When Sc substituting for Y (16-fold site) in Y3Ru3Ga8 (C2/m) (1 in 6) is calculated with GGA-PBEsol, the electronic density of states near the Fermi level (within about 0.4 eV) is 0.536 states/eV per atom.
When GaCoFeHf (F-43m, No. 216) is calculated with PBEsol+SOC, the electronic density of states near the Fermi level (within about 0.4 eV) is 0.505 states/eV per atom.